DFT results

r²SCAN gives the (10-11) face of rhombohedral Sr₅Al₉ in #166 (terminated by a half-occupied layer of Sr over Sr and Al) an outer atoms move out from slab middle (Sr) of -0.30 Å.
r2SCAN+rVV10 predicts that F-43m InAs(111)A on R-3m GeSb2Te4(0001) has a work of separation of 0.40 J/m² and a shortest distance across of 3.17 Å.
r²SCAN predicts that orthorhombic Sr₆Ag₅Au in #65 has a mean interband ε2 from 800 to 2500 nm of 3.0.
GGA-PBEsol predicts that Mg2Pb2SnS5 in R3m has a lowest optical phonon at the zone centre (negative if imaginary) of 37.85 cm⁻¹.
r2SCAN+rVV10 gives orthorhombic GaGeCl in #63 a hole mass (along a) of 0.059 m_e, a hole mass (along c) of 2.4 m_e and a hole mass (along b) of 6.1 m_e.
r2SCAN+rVV10 gives CsCuPaS4 in P21/m a states at the Fermi level of 0.12 per eV per atom.
HSE12 gives an atomically thin sheet of ZrSeTe a computed widest gap near the Fermi level of 0.661 eV and a computed gap between filled and empty levels of 0.661 eV.
r²SCAN gives Sc3PtAl3Sn2 in P-62m a unscreened plasma energy of free electrons of 3.30 eV, a least unscreened plasma energy over polarisations of 2.63 eV, a lowest plasmon of 14.91 eV, a sunlight absorbed by an opaque piece of 50 %, a daylight through a 10 nm film of 24 % and a width of hyperbolic range of 0.00 eV.
r²SCAN predicts that rhombohedral YbAgO₂ in #166 has a field gradient Vzz (Ag) of -20.3 ×10²¹ V/m², a field gradient's asymmetry (Ag) of 0.00, a field gradient Vzz (O) of 6.19 ×10²¹ V/m², a field gradient's asymmetry (O) of 0.00, a quadrupole coupling size (O) of 3.83 MHz and a highest NQR line (O) of 1.15 MHz.
r²SCAN gives hexagonal Mg₄IrRhGe₂ in #187 a resistivity from phonons at 300 K (in the basal plane) of 8.253 μΩ cm, an electron-phonon coupling constant λ of 0.260 and an electrons' mean free path at 300 K of 14.34 nm.
r2SCAN+rVV10 predicts that C5H6MnN8 in Fdd2 has a field gradient Vzz (Mn) of -1.04 ×10²¹ V/m², a field gradient's asymmetry (Mn) of 0.90, a quadrupole coupling size (Mn) of 8.30 MHz and a highest NQR line (Mn) of 2.23 MHz.
GGA-PBEsol gives rhombohedral Ta₂CrMn₃ in #166 a transverse speed of sound in a polycrystal of 2.715 km/s and an elastic Debye temperature of 386.4 K.
r²SCAN predicts that hexagonal elemental tin in #194 has a width of hyperbolic range of 0.00 eV and a mean interband ε2 from 800 to 2500 nm of 75.
r2SCAN+rVV10 predicts that the (100) face of monoclinic Ag₂HgSnTe₂Se₂ in #5 (terminated by a half-occupied layer of Ag over Te, from the bulk band edges) has a surface electron affinity of 4.85 eV.
r2SCAN+rVV10 predicts that Tl4PbTe3 in I4/mcm has a net moment of 0.00 μB/atom.
DD-RSH-CAM predicts that V_Ag in kesterite Ag₂ZnSnTe₄ (2a (0, 0, 0)) has a transition level above valence band (0/-1) of 0.04 eV and a transition level below conduction band (0/-1) of 1.04 eV.
r2SCAN, against HSE06's band edges predicts that interstitial H in SnS2 in Fd-3m has a defect's acceptor level, above the valence-band top of 2.06 eV and a formation energy of interstitial H⁺ at the valence-band top of -0.53 eV.
RPA+ on r2SCAN's orbitals predicts that V_Cl× in common salt (q=0, unpaired electrons: 1) (remark: this method missed its lab check) has a formation energy (against half a free Cl2 molecule) of 5.06 eV.
r²SCAN gives cubic VMnFeSi in #216 a bulk over shear modulus of 1.61, a longitudinal sound speed of 8.39 km/s, a transverse sound speed of 4.89 km/s, a mean sound speed of 5.43 km/s, a Debye temperature of 729 K and a minimum lattice thermal conductivity of 2.1 W/(m K).
AM05 predicts that rhombohedral Cd₃ZnTe₄ in #160 has a volume of 33.4 Å³/atom.
PET-OMat-S (machine-learned potential) predicts that cubic MoMnFeZn in #216 (in the MoMnFeAl lattice) has a shear modulus (Hill average) of 81.79 GPa, a Young's modulus (Hill average) of 216.8 GPa, an elastic constant C11 of 268.9 GPa, an elastic constant C12 of 175.4 GPa, an elastic constant C44 of 118.9 GPa and a Poisson's ratio (Hill average) of 0.325.
r2SCAN+U gives rutile (titanium(IV) oxide) a density of 4.23 g/cm³ and an energy above competing phases of 8 meV/atom. When it is measured, the density is 4.26 g/cm³ (rutile, specific gravity).
r2SCAN+rVV10 gives rhombohedral Ba₂ZnGa in #160 a mean Bader basin volume (Ba) of 45.5 Å³, a mean Bader basin volume (Zn) of 25.3 Å³ and a mean Bader basin volume (Ga) of 31.9 Å³.
r²SCAN gives tetragonal K₅In₃F₁₄ in #128 an energy of formation of -2.97 eV/atom.
r²SCAN predicts that cubic V₃Fe in #223 (remark: With all its spins parallel, the crystal lies 24 meV per spin above this order in r2SCAN, which is far more than in the model. So its spins don't follow the model, and none of these values can be relied on) has a mean field temperature of 210 K and a magnon bandwidth of 95 meV.
r2SCAN+D4 predicts that L12 Cu₃Au in #221 has an isotropic shear modulus of 54.5 GPa, an isotropic Young's modulus of 147 GPa, an isotropic Poisson's ratio of 0.354, an elastic constant C11 of 210 GPa, an elastic constant C12 of 148 GPa and an elastic constant C13 of 148 GPa. When it is measured, the C11 is 190.7 GPa (single crystal) and the C12 is 138.3 GPa (single crystal). When Cu3Au (fcc, Fm-3m) is measured, the Young's modulus is 114.74 GPa (polycrystal).
LDA predicts that cubic ZrTiMoLi in #216 has an energy of formation of 0.08 eV/atom.
r²SCAN gives Na2MoTe4O12 in C2/c an energy of formation of -1.50 eV/atom.
r2SCAN+rVV10 predicts that orthorhombic Sr₃Cu in #63 has a volume of 40.6 Å³/atom.
HSE06 predicts that double perovskite lead manganese tungstate in #62 has a computed band gap of 3.07 eV.
r2SCAN+rVV10 gives Sr8Bi4OF2 in I4/mmm an elastic constant (C11) of 83.8 GPa, an elastic constant (C12) of 26.4 GPa, an elastic constant (C13) of 19.6 GPa, an elastic constant (C33) of 91.2 GPa, an elastic constant (C44) of 21.8 GPa and an elastic constant (C66) of 37.4 GPa.
r2SCAN with spin–orbit coupling gives p-type transport in orthorhombic Cd₂OS in #36 (remark: The undoped crystal's own electrons and holes change the coefficient by 10 μV/K or more up to 10¹⁸ per cm³ at 600 K and up to 10¹⁹ at 900 K, and the second set's often at heavier doping and lower temperature too. Those values, of which some even have their sign reversed, hang on the gap, and on giving electrons and holes the same relaxation time. r2SCAN usually makes a gap too narrow. HSE06 gives these bands a gap of 1.06 eV) a highest power factor over relaxation time (300 K) of 25 ×10¹⁰ W/(m K² s), a highest power factor over relaxation time (600 K) of 53 ×10¹⁰ W/(m K² s) and a highest power factor over relaxation time (900 K) of 72 ×10¹⁰ W/(m K² s).